Computed values

| Crystal | Symmetry | Functional | Formation energy from the elements [eV/atom] |
|---|---|---|---|
| GaCr2V6 | C2/m | r²SCAN | 0.0 |
| Au2Al2Se3S | Pm | r²SCAN+D3(BJ) | -0.7 |
| VReFe4 | F-43m | r²SCAN | 0.1 |
| In2Ru2YC | P4/mmm | optPBE-vdW | -0.1 |